- fluorite-type NiSi2(111)/α-Bi2Ti4O11(20-1) interface: r²SCAN+rVV10 closest atomic contact across the interface 1.67 Å, potential step due to the interface dipole 0.73 eV
- tetragonal AgTaF6(001)/cubic In2O3(100) interface: r²SCAN+rVV10 closest atomic contact across the interface 1.90 Å